Calculated properties

| Formula | Space group | Case | Functional | Result | experiment |
|---|---|---|---|---|---|
| BaAg2Si2 | I4/mmm | no spin | r²SCAN | shear modulus 40 GPa; Young's modulus 102 GPa | - |
| BaSb2Te2S2 | Pnma | - | r2SCANh | calculated band gap 1.1 eV | - |
| K2Ca(SO4)2 | R-3m | - | r²SCAN | density 3.01 g/cm³; cohesive energy 4.70 eV/atom | - |
| L12 CuPd3 | - | - | GGA-PBEsol | density of states within about 0.4 eV of the Fermi level 0.925 states/eV per atom; shear modulus (Hill average) 61.27 GPa; Young's modulus (Hill average) 166.4 GPa; highest zone-centre vibration of the computed cell 237.1 cm⁻¹; energy of mixing from Pd and Cu in the Fm-3m structure -67.81 meV/atom; Poisson's ratio (Hill average) 0.358 | - |
| TaNbMo2 | Cmm2 | - | PET-OMAD-S (machine-learned potential) | volume 16 Å³ per atom | - |
| CaAlGeH | R-3m | - | r2SCAN+rVV10 | energy of formation -0.5 eV per atom | - |
| CaGeI4 | Pmma | - | r²SCAN | holes' distance to the next band at their edge 0.88 eV; electrons' least distance to the next band, among the states near their edge 2.00 eV; holes' least distance to the next band, among the states near their edge 0.65 eV; mean hole mass within the layers in r2SCAN 0.49 mₑ | - |
| AgAlSiO4 | R-3m | - | HSE | calculated least direct gap 4.05 eV | - |
| alpha-Sn | - | +2.25% biaxial strain in the (110) plane, other dimensions held | GGA-PBEsol | density of states within about 0.2 eV of the Fermi level 0.094 states/eV per atom; energy relative to the unstrained cell 9.400 meV/atom; mean in-plane stress, positive in tension 1.988 GPa | - |
| AlB2-type TiB2 | - | +1% biaxial strain in the (0001) plane | GGA-PBE | energy relative to the unstrained cell 3.440 meV/atom; mean in-plane stress, positive in tension 6.444 GPa | - |
| TlOF | C2/c | - | r²SCAN | density 9.30 g/cm³; cohesive energy 3.29 eV/atom | TlOF (cubic, I213): density 9.9 g/cm³ |
| Ti2CN | P4/nmm | 2 + 2 superlattice | GGA-PBEsol | density 5.271 g/cm³; mean distance to the nearest neighbour 2.096 Å; lattice constant a 3.001 Å; lattice constant c 8.517 Å; mean distance from C to its 6 nearest neighbours 2.117 Å; mean distance from N to its 6 nearest neighbours 2.132 Å | - |